According to r²SCAN with spin-orbit coupling, by independent particles and with the shift to G0W0's gap, where absorption reaches 1 per μm, YAgTe2 (space group P-42_1m, no. 113) (gap: G0W0, wavelength: 589, thickness: 500) has an optical absorption edge (taken at α = 1 μm⁻¹, SOC included) of 1.88 eV.